Computed values

* melilite-type FeBa2Ge2O7: r2SCAN+U and HSE06 (remark: signs depend on the cell's orientation) piezoelectric constant d14 4.2 pC/N, piezoelectric constant d36 -1.8 pC/N
* CuBaP (P-6m2, no. 187): r2SCAN (remark: signs depend on the cell's orientation) piezoelectric constant d22 -3.0 pC/N